According to DFT (r2SCAN), AlB2-type CaSi$_2$ [P6/mmm, #191] has a unit cell volume of 61.11 Å³ and a number of atoms in the cell of 3.
According to vdW-DF-C09, AlBN$_2$ [P$\bar{6}$m2, #187] has a unit cell volume (4 atoms) of 42.43 Å³.